Sb6STe8 in Cm, no. 8 by rVV10 -> unit-cell volume (30 atoms) 999.7 Å³